First-principles data

compound  symmetry  system  theory  result  measured
SrCa7Mn7TiO23  P1, no. 1  -  r2SCAN+U  average Bader volume of Sr 15.2 Å³; average Bader volume of Ca 11.2 Å³; average Bader volume of Mn 7.2 Å³; average Bader volume of Ti 7.8 Å³; average Bader volume of O 12.1 Å³  -
wurtzite-stannite Cu2HgSiS4  -  -  r2SCAN  modulus of rigidity 30.4 GPa; modulus of elasticity 80.8 GPa; lateral contraction ratio ν 0.33; density 5.23 g/cm^3; bulk modulus 79.1 GPa; universal anisotropy factor AU 0.26  density = 5.218 g/cm³ (wurtz-stannite, 300 K, X-ray)
Rb2ICl  Amm2, no. 38  -  r2SCAN+rVV10  ΔHf -2.05 eV atom⁻¹  -
PaPu4O10  I4/m, no. 87  -  r2SCAN+U  ρλ along the worst axis 93.7 ×10⁻¹⁶ Ω m²; spin polarization P of the electric current 100 %  -
C24H18CuN2O8  P-1  -  HSE06  theoretical minimum direct band gap 2.37 eV  -
Mg4AuBi  P4/mmm, no. 123  -  r2SCAN  Au 5d partial density of states at the Fermi level per eV per Au atom 0.020; Bi 6s partial density of states at the Fermi level per eV per Bi atom 0.021; Bi 6p partial density of states at the Fermi level per eV per Bi atom 0.41  -
Tl3Se2F  C2/c, no. 15  -  r2SCAN+rVV10  volume 25.5 Å3/atom  -
Yb2Au  Pnma  -  r2SCAN  ΔHf -0.72 eV atom⁻¹  -
CuMgP2O7  C2, no. 5  -  r2SCAN  magnetic moment per atom 0.00 μB per atom  -
Np6PuO12  P-1  -  r2SCAN+U  Np 6d partial density of states at the Fermi level per eV per Np atom 0.023; Np 5f partial density of states at the Fermi level per eV per Np atom 1.21; Pu 6d partial density of states at the Fermi level per eV per Pu atom 0.018; Pu 5f partial density of states at the Fermi level per eV per Pu atom 0.66; O 2p partial density of states at the Fermi level per eV per O atom 0.069  -
La2O3  R-3c, no. 167  nitrogen at the oxygen position, 1-in-18 replacement  PBEsol  total spin magnetic moment of the cell 1 μB; maximum local spin moment 0.677 μB  -
LiCa2AgP2  P-6m2, no. 187  -  LC-ωPBE  theoretical direct band gap 6.294 eV  -
Ti5MoAl2C4  P-3m1, no. 164  -  PBEsol  min. optical phonon freq. at Γ (imag. as negative) 73.22 1/cm; ab-plane electron-phonon resistivity at 300 K 27.61 μΩ·cm; phonon-limited resistivity along the c axis at 300 K 76.70 μΩ·cm; λ 0.273; electron mean free path at 300 K 7.523 nm  -
Ca5Zn3  I4/mcm, no. 140  -  r2SCAN  nearest-neighbour Zn–Zn distance 2.49 angstrom; first-neighbor distance r(Ca–Zn) 3.14 angstrom  -
RbN3(112) (I4/mcm) grown on CuGaTe2(110) (I-42d)  -  -  r2SCAN+rVV10  interfacial work of separation 0.435 J/m^2; shortest film–substrate distance 2.08 angstrom; interfacial dipole energy -2.15 eV  -
Ba2InSb2F  P212121, no. 19  elements: metals  r2SCAN+rVV10  minimum swap energy ΔE_swap over pairs of unlike atoms 2.63 eV  -